DFT results

Calculations on langasite-type Sr$_{3}$Ga$_{3}$NbSi$_{2}$O$_{14}$ with r2SCAN meta-GGA yield a hole effective mass in the ab plane of 18 m₀ and a c-axis hole mass m$_{h}$,c of 2.5 m₀.
Calculations on BaCaAsI (space group R3m) with r²SCAN+rVV10 yield a hole effective mass in the ab plane of 2.7 m₀ and a c-axis hole mass m$_{h}$,c of 3.6 m₀.
Calculations on monoclinic C$_{10}$H$_{13}$NO (space group P2$_{1}$, #4) with r²SCAN+rVV10 yield a hole effective mass along the a axis of 5.5 m₀ and a hole mass along the b-axis of 26 m₀.
Calculations on C18H6Br2N2O2 (space group P21/c) with r²SCAN+rVV10 yield a hole effective mass along the a axis of 1.1 m₀ and a hole mass along the b-axis of 2.5 m₀.